| Compound | Case | Functional | Remark | Metastable (-1/-2) double acceptor level above the valence band [eV] | Metastable (-2/-3) triple acceptor level above the valence band [eV] |
|---|---|---|---|---|---|
| monoclinic HfO2 | Ca substituting for Hf neighboring Mg substituting for Hf (Ca(Hf)–Mg(Hf)) | r²SCAN | the host may rearrange around Ca_Hf–Mg_Hf(-2) | 0.56 | 1.19 |